Simulation summary

trigonal In1 N2 Sc1 [P3m1] by DFT-PBE → volume of the unit cell 61.18 Å³, number of formula units Z 1
tetragonal Al5 Pd2 Sr1 [P4mm] by DFT-r2SCAN → unit cell volume (Z = 1) 155.2 Å³, volume per atom 19.40 Å³
TlNiO3 [R3] by DFT-r2SCAN → unit cell volume (hexagonal axes, 30 atoms) 322.5 Å³
trigonal Cr8 Nb1 Ta3 [P3m1] by MACE-MPA-0 (machine-learned potential) → cell volume (12 atoms) 168.0 Å³, volume per atom 14.00 Å³
Zr4Se3S [I4mm] by MACE-MPA-0 (machine-learned potential) → cell volume V 330.6 Å³, number of formula units Z 2
orthorhombic La1 Mn1 Si2 [Pnma] by DFT-r2SCAN → conventional cell volume (Z = 4) 314.6 Å³
rhombohedral O1 Zr3 [R32] by DFT-PBE → volume of the conventional unit cell (hexagonal axes) 866.8 Å³, number of formula units Z 12
orthorhombic Ga1 N2 Sc1 [Pmc21] by PET-OMat-S (machine-learned potential) → unit-cell volume 105.0 Å³, number of formula units Z 2
hexagonal Co1 Cu2 Li1 [P-6m2] by DFT-r2SCAN → unit-cell volume (4 atoms) 46.56 Å³
orthorhombic Ge3 Se2 Sn1 Te2 [Pmmm] by DFT-PBEsol → volume of the conventional unit cell 199.8 Å³, number of atoms in the cell 8, volume per atom 24.98 Å³
Nb3Sb [Pm-3n] by SevenNet-l3i5 (machine-learned potential) → conventional cell volume (Z = 2) 149.9 Å³
tetragonal Ag4 Pd1 Pt1 Y6 [I4/mmm] by DFT-PBEsol → unit cell volume 531.5 Å³, number of formula units Z 2
trigonal Ag2 Al3 [P-3m1] by DFT-r2SCAN → unit-cell volume 88.14 Å³, number of atoms in the cell 5
Fe3PtPdNi7 [Pmm2] by DFT-r2SCAN → unit cell volume (12 atoms) 140.9 Å³
tetragonal Mn1 Pd2 [I4/mmm] by DFT-r2SCAN → conventional cell volume 88.62 Å³, number of atoms in the cell 6
tetragonal Ba1 Li2 O2 [I41/amd] by MACE-MPA-0 (machine-learned potential) → cell volume 325.6 Å³, number of atoms in the cell 20
tetragonal P1 Pd2 Sn1 Sr1 [I4mm] by r2SCAN+SOC → unit cell volume (Z = 2) 206.0 Å³, volume per atom 20.60 Å³
hexagonal Ga1 Lu1 O3 [P63/mmc] by DFT-PBEsol → unit cell volume 119.2 Å³, number of atoms in the cell 10
hexagonal Cl2 F1 I1 [P6122] by rev-vdW-DF2 → unit-cell volume (Z = 6) 659.8 Å³
orthorhombic Mg2 O6 Sn3 Zn1 [Fmm2] by DFT-r2SCAN → unit cell volume (48 atoms) 793.4 Å³
tetragonal Ag2 Hg1 Se4 Sn1 [I-42m] by SevenNet-l3i5 (machine-learned potential) → volume of the unit cell 469.0 Å³, number of atoms in the cell 16
rhombohedral Al1 Eu2 Ga1 [R3m] by HSE06+D3(BJ) → unit cell volume (hexagonal axes) 340.8 Å³, number of formula units Z 3
monoclinic O3 S3 Sc1 Sr2 W1 [Cm] by WC → volume of the conventional unit cell (Z = 2) 351.9 Å³, volume per atom 17.60 Å³
cubic Al1 Co1 Ir1 Ni1 [F-43m] by WC → unit cell volume (Z = 4) 194.0 Å³
orthorhombic Cr1 I1 Se1 [Pmmn] by DFT-r2SCAN → volume of the conventional unit cell 174.1 Å³, number of atoms in the cell 6
rhombohedral F2 K1 Na1 [R-3m] by SCAN+rVV10 → unit cell volume (hexagonal axes) 177.2 Å³, number of formula units Z 3, volume per atom 14.77 Å³
cubic Fe2 Ge1 O4 [Fd-3m] by rVV10 → cell volume (56 atoms) 612.6 Å³, volume per atom 10.94 Å³
monoclinic Al2 Ga1 In1 O6 [Cm] by SevenNet-0 (machine-learned potential) (remark: doubtful: it relaxed to a cell whose proportions differ from the given one's by over 8%) → volume of the unit cell 219.4 Å³, number of formula units Z 2
tetragonal O3 Pb1 Ti1 [P4/mbm] by MACE-MPA-0 (machine-learned potential) → unit cell volume (Z = 2) 125.6 Å³, volume per atom 12.56 Å³
tetragonal Ce1 Os1 Si3 [I4mm] by DFT-PBE → volume of the conventional unit cell (10 atoms) 177.3 Å³
AgRu [P-6m2] by DFT-PBE → unit cell volume 31.19 Å³, number of formula units Z 1, volume per atom 15.60 Å³
diamond (C) by PW91 → cell volume (8 atoms) 45.65 Å³